| Formula | Symmetry | System | Functional | κ$_{ph}$ with boundary scattering for 100 nm grains [W/m·K] | Constant-volume heat capacity [MJ/(m³ K)] |
|---|---|---|---|---|---|
| cobalt(II) fluorosulfate (CoS$_2$O$_6$F$_2$) | P-3 | 300 K | r2SCAN+U+rVV10 | 1.8 | 2.10 |